First-principles data

## Na2ZnSiS2Se2 (Fmm2, orthorhombic), biaxial ε∥ = -1.2%, (010) plane
WC results
energy relative to the unstrained structure: 2.101 meV/atom
average in-plane stress (tensile positive): -1.146 GPa